3C-SiC(110)/NbCo₂Ga interface | DFT-r2SCAN | energy per unit interface area: 2.19 J m-2
AlSb(001)/ZrAl₃ interface | DFT-r2SCAN | energy per unit interface area: 1.26 J m-2
NiSi on AlN(000-1) | DFT-r2SCAN | energy per unit interface area: 2.04 J m-2
N-terminated diamond(111)/Li interface | DFT-r2SCAN | energy per unit interface area: 3.43 J m-2
ScGe on 3C-SiC(110) | DFT-r2SCAN | energy per unit interface area: 1.78 J m-2
CaPb3 on 3C-SiC(001) | DFT-r2SCAN | energy per unit interface area: 1.84 J m-2
Mo2C on AlGaN2(000-1) | DFT-r2SCAN | energy per unit interface area: 0.83 J m-2
ZnO(0001)/TiCr₂ interface | DFT-r2SCAN | energy per unit interface area: -2.36 J m-2
c-BN(001)/Ta₃Sn interface | DFT-r2SCAN | energy per unit interface area: 3.54 J m-2
ZnO(10-10)/Na interface | DFT-r2SCAN | energy per unit interface area: -0.76 J m-2
VAu2 on Ge(001) | DFT-r2SCAN | energy per unit interface area: 0.71 J m-2
AlGaSb₂(001)/ErSb interface | DFT-r2SCAN | energy per unit interface area: 0.519 J m-2